| Formula | Space group | Method | Plasma frequency [eV] | Rms Fermi velocity [×10⁵ m/s] | Resistivity times mean free path [×10⁻¹⁶ Ω m²] |
|---|---|---|---|---|---|
| V3Ru | Fm-3m | r2SCAN meta-GGA | 5.71 | 5.76 | 9.42 |